Calculated properties

We ran r²SCAN on CPu₃Sn (Pm3̄m, #221) and found that its density of electronic states at ε_F is 1.11 per eV per atom.